Compound, Space group, System, Functional, Remark, ⟨ε⊥⟩ [%]
W2CrSe4Te2, "P3m1, #156", -2.4% [0001] uniaxial strain, r2SCAN+rVV10, not the ground state; doubtful, 0.121
In3Al3NP5, "P3m1, #156", +1% [1-100] uniaxial strain, r²SCAN, -, -0.270